Simulation summary

Crystal  Symmetry  Case  Theory  Remark  E_ads(N) from RPBE [eV]
AlCa2Zn16  R3m  -  RPBE  relaxed again to a volume 9% larger than its try's  0.03
AsCo2GdN  Cmcm  (112) facet  RPBE  -  -0.13